Computed values

r2SCAN + spin-orbit coupling gives holes in CaTiS3 (Pnma) (remark: The undoped crystal's own electrons and holes change the coefficient by 10 μV/K or more up to 10¹⁸ per cm³ at 600 K and up to 10¹⁹ at 900 K, and the second set's often at heavier doping and lower temperature too. Those values, of which some even have their sign reversed, hang on the gap, and on giving electrons and holes the same relaxation time. r2SCAN usually makes a gap too narrow. HSE06 gives these bands a gap of 1.00 eV) an absolute Seebeck coefficient S(T = 300 K) at doping level N = 1e+18 cm⁻³ of 374 uV/K, an absolute Seebeck coefficient S(T = 300 K) at doping level N = 1e+19 cm⁻³ of 200 uV/K, an absolute Seebeck coefficient S(T = 300 K) at doping level N = 1e+20 cm⁻³ of 92 uV/K and an absolute Seebeck coefficient S(T = 300 K) at doping level N = 1e+21 cm⁻³ of 47 uV/K.
evGW0@r2SCAN gives monoclinic In2Ag2SeS3 (C2) (under biaxial strain of +1% in the (001) plane) a calculated E_gap of 1.16 eV.